MgAl₂Se₄ [R-3m, #166], sheet, 2-layer slab
functional: MACE-MPA-0+D3(BJ) (machine-learned potential)
energy of cleavage: 0.3 J m⁻²

manganese(II) fluorosulfate [P-3, #147], sheet, 2-layer slab
functional: LDA+U
energy of cleavage: 0.3 J m⁻²